crystal	space group	functional	result
CuAmOTe	No. 129	DFT (r2SCAN)	unit-cell volume (8 atoms) 157.6 Å³
In₄GaBN₆	No. 8	DFT (PBEsol)	unit-cell volume 301.6 Å³; number of formula units Z 2